According to r²SCAN, a (211)-oriented HfNi4P2 surface (space group P4_2/mnm) (Ni termination above NiP) has a surface energy of 1.83 J/m^2.
At the r²SCAN+SOC level, the (10-11) surface of D019 Ti3Sn (space group P63/mmc) (6.9 Å film) shows a surface energy of 1.98 J/m^2.
At the r²SCAN level, the (11-20) surface of Ag6Cd (space group R-3) shows a surface energy of 0.92 J/m^2.
At the r²SCAN+U level, a (102)-oriented Fe7Sc(PO4)8 surface (space group P1) shows a surface energy of 0.46 J/m^2.
At the r²SCAN level, a (01-12)-oriented Ti2TaC2N surface (space group P-3m1) shows a surface energy of 1.67 J/m^2.
According to r²SCAN+U, a (201)-oriented LiNi2Fe3O4(BO3)2 surface (space group Pbam) (remark: may be polar) has a surface energy of 0.97 J/m^2.
At the r²SCAN level, a (111)-oriented Nb3Cr3C surface (space group Fd-3m) (spin polarization neglected) shows a surface energy of 2.80 J/m^2.
According to r²SCAN, a (10-14)-oriented KInO2 surface (space group R-3m) has a surface energy of 0.59 J/m^2.
According to MACE-MPA-0 (machine-learned potential), a (11-20)-oriented BaSrPd2P2 surface (space group P-3m1) (4.1 Å thick film) (remark: doubtful) has a surface energy of 0.85 J/m^2.
At the r²SCAN+rVV10 level, a (102)-oriented chalcopyrite CuBTe2 surface shows a surface energy of 0.57 J/m^2.
At the r²SCAN level, a (101)-oriented LaPdPtGa2 surface (space group P4/nmm) shows a surface energy of 1.26 J/m^2.
According to MACE-MPA-0 (machine-learned potential), the (10-10) surface of Mo2CrRuN4 (space group P-3m1) (12.2 Å film) has a surface energy of 1.61 J/m^2.